Computed values

compound; symmetry; method; remark; result; experiment
Sn2VO3(BO3); P2_1, monoclinic; r²SCAN+rVV10; -; "largest local moment 1.47 μ_B; magnetization 0.00 T; min(E_non-FM) − EFM -1 meV per magnetic atom"; -
Na3Mn2P3; Imma, orthorhombic; DFT (r2SCAN); -; "largest local moment 3.65 μ_B; magnetization 0.00 T; min(E_non-FM) − EFM -513 meV per magnetic atom"; -
FeNi3; Cmmm, orthorhombic; DFT (r2SCAN); -; "largest local moment 3.05 μ_B; magnetization 1.38 T; magnitude of the spin polarization at the Fermi level 66 %; min(E_non-FM) − EFM 84 meV per magnetic atom"; "FeNi3 (Pm-3m): saturation magnetisation = 1.21 T (aged for maximum atomic ordering, approximate value); FeNi3 (phase not stated): ordered moment = 2.97 μB (for Fe, ordered alloy, order about 0.9 assumed, neutron diffraction)"
Fe3SnSi; Pmm2, orthorhombic; DFT (r2SCAN); the magnetic order is undecided; "largest local moment 2.75 μ_B; magnitude of the spin polarization at the Fermi level 20 %; min(E_non-FM) − EFM 0.0 meV per magnetic atom"; -
Mn6FeZnN2; P4/mmm, tetragonal; DFT (r2SCAN); the magnetic order is undecided; "largest local moment 3.09 μ_B; magnetization 1.59 T; magnitude of the spin polarization at the Fermi level 13 %; min(E_non-FM) − EFM -13 meV per magnetic atom"; -
Y4Ge; P2_1/c, monoclinic; DFT (r2SCAN); the magnetic order is undecided; "largest local moment 0.40 μ_B; magnetization 0.14 T; magnitude of the spin polarization at the Fermi level 9 %"; -
ScZr2Bi; I-4, tetragonal; r²SCAN+rVV10; the magnetic order is undecided; "largest local moment 0.19 μ_B; magnetization 0.06 T; magnitude of the spin polarization at the Fermi level 24 %; min(E_non-FM) − EFM 2 meV per magnetic atom"; -
Zr6In4C3H2; P3m1, trigonal; DFT (r2SCAN); the magnetic order is undecided; "largest local moment 0.05 μ_B; magnetization 0.02 T; magnitude of the spin polarization at the Fermi level 7 %"; -